[r2SCAN meta-GGA] AgIn2Mg5Rh2 in #127: field gradient Vzz (Rh) = 2.14 ×10²¹ V/m², field gradient's asymmetry (Rh) = 0.09, field gradient Vzz (Ag) = -4.03 ×10²¹ V/m², field gradient's asymmetry (Ag) = 0.00, field gradient Vzz (In) = -18.4 ×10²¹ V/m², field gradient's asymmetry (In) = 0.16
[r2SCAN meta-GGA] GaPr in #63: field gradient Vzz (Ga) = -2.52 ×10²¹ V/m², field gradient's asymmetry (Ga) = 0.84, quadrupole coupling size (Ga) = 10.4 MHz, highest NQR line (Ga) = 5.80 MHz
[HSE06 with spin–orbit coupling] BaOSb2Sr3 in #107, electrons: Seebeck coefficient at 900 K (doping 1e+18 per cm³) = -485 μV/K, Seebeck coefficient at 900 K (doping 1e+19 per cm³) = -291 μV/K, Seebeck coefficient at 900 K (doping 1e+20 per cm³) = -125 μV/K
[r2SCAN meta-GGA] Al2MoO4(SeO3)2 in Pnma: mean Bader basin volume (Al) = 3.2 Å³, mean Bader basin volume (Mo) = 9.7 Å³, mean Bader basin volume (Se) = 14.8 Å³, mean Bader basin volume (O) = 14.1 Å³
[PET-OMAD-S (machine-learned potential)] anatase HfO2 in I41/amd, at 3 GPa: lowest optical phonon at the zone centre (negative if imaginary) = 109.9 cm⁻¹
[r2SCAN meta-GGA] HHfN in #216: volume = 10.1 Å³ per atom
[r2SCAN meta-GGA] InPtRhZr in #119: field gradient Vzz (Zr) = -1.17 ×10²¹ V/m², field gradient's asymmetry (Zr) = 0.00, quadrupole coupling size (Zr) = 4.97 MHz, highest NQR line (Zr) = 1.49 MHz, field gradient Vzz (Rh) = -6.59 ×10²¹ V/m², field gradient's asymmetry (Rh) = 0.00
[r2SCAN meta-GGA] H8MnN4Na2 in #14: elastic constant (C44) = 12.1 GPa, elastic constant (C55) = 10.6 GPa, elastic constant (C66) = 11.6 GPa, elastic constant (C15) = 0.4 GPa, elastic constant (C25) = 1.8 GPa, elastic constant (C35) = -1.3 GPa
[r2SCAN+rVV10] YPO4·2H2O in C2/c: energy above hull = 10 meV/atom, cohesive energy = 5.06 eV/atom, density = 3.21 g/cm³ [lab value: density 3.17 g/cm³ (weinschenkite, single crystal)]
[r2SCAN meta-GGA] La2Sc2Mg15 in R-3m: plasma frequency = 2.68 eV, rms Fermi velocity = 3.22 ×10⁵ m/s, resistivity times mean free path = 24.3 ×10⁻¹⁶ Ω m², lowest plasma frequency = 2.46 eV, highest plasma frequency = 3.06 eV, resistivity times mean free path along best axis = 19.5 ×10⁻¹⁶ Ω m²
[r2SCAN on a learned potential's paths] AlFeLa3S7 in #173, Fe vacancy diffusion, ion charge: 2, path: the easiest: migration barrier = 0.47 eV
[r2SCAN meta-GGA] SrCa3Pd4Cu2Ge6 in Cm: formation energy = -0.64 eV per atom